* AuMn2 (I4/mmm): r²SCAN isochoric heat capacity (50 K) 24.3 J/(mol K), isochoric heat capacity (100 K) 50.7 J/(mol K), isochoric heat capacity (200 K) 67.2 J/(mol K), isochoric heat capacity (298 K) 71.1 J/(mol K), isochoric heat capacity (600 K) 73.8 J/(mol K), isochoric heat capacity (1000 K) 74.4 J/(mol K)
* Gd5Ru2O12 (C2/m): r²SCAN isochoric heat capacity (50 K) 61 J/(mol K), isochoric heat capacity (100 K) 158 J/(mol K), isochoric heat capacity (200 K) 304 J/(mol K), isochoric heat capacity (298 K) 376 J/(mol K), isochoric heat capacity (600 K) 445 J/(mol K), isochoric heat capacity (1000 K) 464 J/(mol K)
* VCa2O3 (P-3m1): r2SCAN+U isochoric heat capacity (50 K) 7.8 J/(mol K), isochoric heat capacity (100 K) 42.0 J/(mol K), isochoric heat capacity (200 K) 97.8 J/(mol K), isochoric heat capacity (298 K) 121.8 J/(mol K), isochoric heat capacity (600 K) 142.2 J/(mol K), isochoric heat capacity (1000 K) 147.0 J/(mol K)
* MgSn(BO3)2 (R-3): r²SCAN isochoric heat capacity (50 K) 11 J/(mol K), isochoric heat capacity (100 K) 46 J/(mol K), isochoric heat capacity (200 K) 111 J/(mol K), isochoric heat capacity (298 K) 152 J/(mol K), isochoric heat capacity (600 K) 209 J/(mol K), isochoric heat capacity (1000 K) 232 J/(mol K)
* ZrPO4F (C2/c): r²SCAN isochoric heat capacity (50 K) 19.6 J/(mol K), isochoric heat capacity (100 K) 51.1 J/(mol K), isochoric heat capacity (200 K) 94.5 J/(mol K), isochoric heat capacity (298 K) 119.0 J/(mol K), isochoric heat capacity (600 K) 153.3 J/(mol K), isochoric heat capacity (1000 K) 165.9 J/(mol K)
* Zn2GeSiN4 (I-4): r²SCAN isochoric heat capacity (50 K) 14.4 J/(mol K), isochoric heat capacity (100 K) 48.0 J/(mol K), isochoric heat capacity (200 K) 98.4 J/(mol K), isochoric heat capacity (298 K) 132.8 J/(mol K), isochoric heat capacity (600 K) 176.8 J/(mol K), isochoric heat capacity (1000 K) 190.4 J/(mol K)
* Bi2Ni4Hf3Sb2 (I-42m): r²SCAN isochoric heat capacity (50 K) 85 J/(mol K), isochoric heat capacity (100 K) 184 J/(mol K), isochoric heat capacity (200 K) 245 J/(mol K), isochoric heat capacity (298 K) 261 J/(mol K), isochoric heat capacity (600 K) 271 J/(mol K), isochoric heat capacity (1000 K) 273 J/(mol K)
* CuSr2BaF8 (P-1): r²SCAN isochoric heat capacity (50 K) 67 J/(mol K), isochoric heat capacity (100 K) 154 J/(mol K), isochoric heat capacity (200 K) 239 J/(mol K), isochoric heat capacity (298 K) 269 J/(mol K), isochoric heat capacity (600 K) 290 J/(mol K), isochoric heat capacity (1000 K) 296 J/(mol K)
* Cr23C6-type Co21Mo2B6: r²SCAN isochoric heat capacity (50 K) 70 J/(mol K), isochoric heat capacity (100 K) 276 J/(mol K), isochoric heat capacity (200 K) 510 J/(mol K), isochoric heat capacity (298 K) 606 J/(mol K), isochoric heat capacity (600 K) 690 J/(mol K), isochoric heat capacity (1000 K) 710 J/(mol K)
* VCsI3 (P6_3/mmc): r2SCAN+U+rVV10 isochoric heat capacity (50 K) 77.5 J/(mol K), isochoric heat capacity (100 K) 105.5 J/(mol K), isochoric heat capacity (200 K) 119.0 J/(mol K), isochoric heat capacity (298 K) 122.0 J/(mol K), isochoric heat capacity (600 K) 124.0 J/(mol K), isochoric heat capacity (1000 K) 124.5 J/(mol K)
* BiSrO2Cl (Cmcm): r²SCAN isochoric heat capacity (50 K) 36.5 J/(mol K), isochoric heat capacity (100 K) 66.5 J/(mol K), isochoric heat capacity (200 K) 96.0 J/(mol K), isochoric heat capacity (298 K) 109.0 J/(mol K), isochoric heat capacity (600 K) 120.0 J/(mol K), isochoric heat capacity (1000 K) 123.0 J/(mol K)
* FeIn2PuO8 (Cmmm): r2SCAN+U isochoric heat capacity (50 K) 41 J/(mol K), isochoric heat capacity (100 K) 104 J/(mol K), isochoric heat capacity (200 K) 193 J/(mol K), isochoric heat capacity (298 K) 238 J/(mol K), isochoric heat capacity (600 K) 281 J/(mol K), isochoric heat capacity (1000 K) 293 J/(mol K)
* ZnMn(CO3)2 (R-3): r2SCAN+U isochoric heat capacity (50 K) 22 J/(mol K), isochoric heat capacity (100 K) 71 J/(mol K), isochoric heat capacity (200 K) 126 J/(mol K), isochoric heat capacity (298 K) 156 J/(mol K), isochoric heat capacity (600 K) 206 J/(mol K), isochoric heat capacity (1000 K) 230 J/(mol K)
* ZnCu2F8 (P2_1/c): r²SCAN isochoric heat capacity (50 K) 51 J/(mol K), isochoric heat capacity (100 K) 113 J/(mol K), isochoric heat capacity (200 K) 188 J/(mol K), isochoric heat capacity (298 K) 224 J/(mol K), isochoric heat capacity (600 K) 260 J/(mol K), isochoric heat capacity (1000 K) 268 J/(mol K)
* tristrontium uranate (Sr3UO6) (P2_1/c): r²SCAN isochoric heat capacity (50 K) 50 J/(mol K), isochoric heat capacity (100 K) 111 J/(mol K), isochoric heat capacity (200 K) 181 J/(mol K), isochoric heat capacity (298 K) 211 J/(mol K), isochoric heat capacity (600 K) 238 J/(mol K), isochoric heat capacity (1000 K) 245 J/(mol K)
* RhSF (P3m1): r2SCAN+rVV10 isochoric heat capacity (50 K) 9.6 J/(mol K), isochoric heat capacity (100 K) 28.2 J/(mol K), isochoric heat capacity (200 K) 53.7 J/(mol K), isochoric heat capacity (298 K) 63.6 J/(mol K), isochoric heat capacity (600 K) 71.7 J/(mol K), isochoric heat capacity (1000 K) 73.8 J/(mol K)